DFT results

* BaPd(SeO3)2 [C2/c, no. 15]: r2SCAN meta-GGA elastic stiffness C11 39.1 GPa, elastic stiffness C12 30.9 GPa, elastic stiffness C13 39.8 GPa, elastic stiffness C22 81.1 GPa, elastic stiffness C23 45.7 GPa, elastic stiffness C33 84.7 GPa